DFT results

With HSE06 + spin-orbit coupling, we obtain for holes in β-K2CO3 (C2/c) (remark: The holes are so heavy that they may hop rather than move in bands, which the calculation assumes) a Seebeck coefficient S at T = 300 K and doping concentration 1e+18 cm⁻³ of 773 μV K⁻¹, a Seebeck coefficient S at T = 300 K and doping concentration 1e+19 cm⁻³ of 574 μV K⁻¹, a Seebeck coefficient S at T = 300 K and doping concentration 1e+20 cm⁻³ of 376 μV K⁻¹ and a Seebeck coefficient S at T = 300 K and doping concentration 1e+21 cm⁻³ of 181 μV K⁻¹.

Calculations on holes in SbO(AsO4) (C2/c) with HSE06 + spin-orbit coupling yield a Seebeck coefficient S at T = 300 K and doping concentration 1e+18 cm⁻³ of 731 μV K⁻¹, a Seebeck coefficient S at T = 300 K and doping concentration 1e+19 cm⁻³ of 533 μV K⁻¹, a Seebeck coefficient S at T = 300 K and doping concentration 1e+20 cm⁻³ of 338 μV K⁻¹ and a Seebeck coefficient S at T = 300 K and doping concentration 1e+21 cm⁻³ of 154 μV K⁻¹.

Calculations on conduction-band electrons in silinaite (NaLiSi2O5·2H2O) with HSE06 + spin-orbit coupling yield a Seebeck coefficient S at T = 300 K and doping concentration 1e+18 cm⁻³ of -408 μV K⁻¹, a Seebeck coefficient S at T = 300 K and doping concentration 1e+19 cm⁻³ of -217 μV K⁻¹ and a Seebeck coefficient S at T = 300 K and doping concentration 1e+20 cm⁻³ of -70 μV K⁻¹.

With r2SCAN + spin-orbit coupling, we obtain for holes in tetragonal CsN3 (I4/mcm) (remark: The holes are so heavy that they may hop rather than move in bands, which the calculation assumes) a Seebeck coefficient S at T = 300 K and doping concentration 1e+18 cm⁻³ of 792 μV K⁻¹, a Seebeck coefficient S at T = 300 K and doping concentration 1e+19 cm⁻³ of 594 μV K⁻¹, a Seebeck coefficient S at T = 300 K and doping concentration 1e+20 cm⁻³ of 398 μV K⁻¹ and a Seebeck coefficient S at T = 300 K and doping concentration 1e+21 cm⁻³ of 212 μV K⁻¹.

With r2SCAN + spin-orbit coupling, we obtain for conduction-band electrons in monoclinic CaMo2O7 (P21) (remark: The electrons are so heavy that they may hop rather than move in bands, which the calculation assumes) a Seebeck coefficient S at T = 300 K and doping concentration 1e+18 cm⁻³ of -741 μV K⁻¹, a Seebeck coefficient S at T = 300 K and doping concentration 1e+19 cm⁻³ of -542 μV K⁻¹, a Seebeck coefficient S at T = 300 K and doping concentration 1e+20 cm⁻³ of -345 μV K⁻¹ and a Seebeck coefficient S at T = 300 K and doping concentration 1e+21 cm⁻³ of -153 μV K⁻¹.

Calculations on conduction-band electrons in antiperovskite Ho3AlC with DFT-HSE06 yield a Seebeck coefficient S at T = 300 K and doping concentration 1e+18 cm⁻³ of -32 μV K⁻¹, a Seebeck coefficient S at T = 300 K and doping concentration 1e+19 cm⁻³ of -34 μV K⁻¹, a Seebeck coefficient S at T = 300 K and doping concentration 1e+20 cm⁻³ of -41 μV K⁻¹ and a Seebeck coefficient S at T = 300 K and doping concentration 1e+21 cm⁻³ of -26 μV K⁻¹.

With r2SCAN + spin-orbit coupling, we obtain for conduction-band electrons in orthorhombic SrV2O6 (strontium metavanadate) (Pnma) (remark: The electrons are so heavy that they may hop rather than move in bands, which the calculation assumes) a Seebeck coefficient S at T = 300 K and doping concentration 1e+18 cm⁻³ of -824 μV K⁻¹, a Seebeck coefficient S at T = 300 K and doping concentration 1e+19 cm⁻³ of -625 μV K⁻¹, a Seebeck coefficient S at T = 300 K and doping concentration 1e+20 cm⁻³ of -428 μV K⁻¹ and a Seebeck coefficient S at T = 300 K and doping concentration 1e+21 cm⁻³ of -233 μV K⁻¹.

Calculations on electrons in β-Sn2P2O7 (P-1) with HSE06 + spin-orbit coupling yield a Seebeck coefficient S at T = 300 K and doping concentration 1e+18 cm⁻³ of -477 μV K⁻¹, a Seebeck coefficient S at T = 300 K and doping concentration 1e+19 cm⁻³ of -283 μV K⁻¹, a Seebeck coefficient S at T = 300 K and doping concentration 1e+20 cm⁻³ of -116 μV K⁻¹ and a Seebeck coefficient S at T = 300 K and doping concentration 1e+21 cm⁻³ of 8 μV K⁻¹.